Simulation summary

r2SCAN gives AgPd2Ca2 in Immm, #71 a resistivity ρa at T = 300 K of 6.8 micro-ohm cm, an electrical resistivity along the b axis at 300 K of 5.9 micro-ohm cm and a ρc(300 K) of 9.7 micro-ohm cm.

r2SCAN gives ordered W0.75Mo0.25 in P4/mmm, #123 a resistivity ρa at T = 300 K of 5.5 micro-ohm cm and a ρc(300 K) of 5.6 micro-ohm cm.